Calculations on PtRb2F4 (P4/mmm, tetragonal) with r²SCAN yield a unit cell volume (Z = 1) of 146.4 Å³.
With r²SCAN, we obtain for Pt2PdCo2 (I4mm, tetragonal) a unit cell volume of 136.6 Å³ and a number of formula units Z of 2.
Calculations on Nb(BF4)F4 (Fmm2) with r²SCAN yield a unit cell volume of 579.6 Å³, a number of atoms in the cell of 40 and a volume per atom of 14.49 Å³.
Calculations on aluminum titanate (Amm2, orthorhombic) with r²SCAN yield a unit cell volume (Z = 4) of 326.4 Å³.
With PET-MAD-S 1.6 (machine-learned potential), we obtain for SrBaSi4 (P2/m, monoclinic) a unit cell volume of 147.1 Å³ and a number of formula units Z of 1.
With HSE06, we obtain for Mg2HgZnS4 (I-42m) a unit cell volume (16 atoms) of 362.7 Å³.
Calculations on NbPbSr2O6 (Fm-3m, cubic) with r²SCAN yield a unit cell volume (Z = 4) of 602.0 Å³.
With PBE, we obtain for iridium a unit cell volume (4 atoms) of 58.06 Å³ and a volume per atom of 14.52 Å³.
Calculations on Cu3Co4 (I4/mmm, tetragonal) with EAM (force field) yield a unit cell volume (14 atoms) of 160.3 Å³.
With HSE06, we obtain for Ga5NAs4 (Imm2, orthorhombic) a unit cell volume (Z = 2) of 402.9 Å³.
Calculations on GaInAs2 (P3m1, trigonal) with PET-OMat-S (machine-learned potential) yield a unit cell volume of 107.1 Å³, a number of formula units Z of 1 and a volume per atom of 26.77 Å³.
Calculations on Ga2Cd2O5 (R3m, rhombohedral) with HSE06 yield a unit cell volume (hexagonal axes) of 338.3 Å³, a number of formula units Z of 3 and a volume per atom of 12.53 Å³.
Calculations on Zn2CdMg2Se5 (I-4m2, tetragonal) with PBEsol yield a unit cell volume of 499.8 Å³ and a number of atoms in the cell of 20.
With r²SCAN, we obtain for SrTa2O6 (Pnma) a unit cell volume of 474.5 Å³ and a number of formula units Z of 4.
With r²SCAN, we obtain for Nb3MoCo3 (P6mm) a unit cell volume of 98.48 Å³ and a number of atoms in the cell of 7.
Calculations on Sc2TlRbTe4 (P-6m2, hexagonal) with r²SCAN yield a unit cell volume of 265.0 Å³, a number of atoms in the cell of 8 and a volume per atom of 33.13 Å³.
With PBE+U, we obtain for CoCr2TlO6 (C2/m, monoclinic) a unit cell volume (Z = 2) of 246.4 Å³ and a volume per atom of 12.32 Å³.
With PBEsol, we obtain for Mo2Zr3HfSi4 (Imma, orthorhombic) a unit cell volume of 665.3 Å³ and a number of formula units Z of 4.
With r2SCAN+rVV10, we obtain for La6As2Se3S (C2/m) a unit cell volume (24 atoms) of 674.2 Å³ and a volume per atom of 28.09 Å³.
Calculations on GaIr3C (Pm-3m, cubic) with r2SCAN+rVV10 yield a unit cell volume of 66.46 Å³ and a number of atoms in the cell of 5.
With r2SCAN+rVV10, we obtain for SnNiCu2 (F-43m, cubic) a unit cell volume (Z = 4) of 212.3 Å³.
Calculations on SbP3Se9 (Cc, monoclinic) with r2SCAN+rVV10 yield a unit cell volume of 1557 Å³ and a number of atoms in the cell of 52.
With r²SCAN, we obtain for Mn3CdTe4 (P-43m) (remark: not the ground state) a unit cell volume of 263.7 Å³, a number of formula units Z of 1 and a volume per atom of 32.97 Å³.
Calculations on ZrNb2C2 (R-3m) with BEEF-vdW yield a unit cell volume (hexagonal axes) of 206.0 Å³ and a number of atoms in the cell of 15.